First-principles data

Crystal  Space group  Method  Result
YTa₃O₉  P2₁/m  r2SCAN  modulus of rigidity (G) 93 GPa; elastic modulus (E) 231 GPa
SiP₂S₆  R3  r2SCAN+rVV10  modulus of rigidity (G) 20.8 GPa; elastic modulus (E) 51.0 GPa; Poisson's ratio ν 0.23; ρ 2.54 g cm⁻³; bulk modulus 25.0 GPa; universal anisotropy index A^U 5.7
Ca₂NbMoO₆  C2/m  r2SCAN+U  modulus of rigidity (G) 78.2 GPa; elastic modulus (E) 204 GPa; Poisson's ratio ν 0.31; ρ 4.90 g cm⁻³; bulk modulus 173 GPa; universal anisotropy index A^U 0.73
Fe₅Pt₆Ge  Immm  r2SCAN  modulus of rigidity (G) 80.7 GPa; elastic modulus (E) 215 GPa; Poisson's ratio ν 0.33; ρ 15 g cm⁻³; bulk modulus 211 GPa; universal anisotropy index A^U 0.65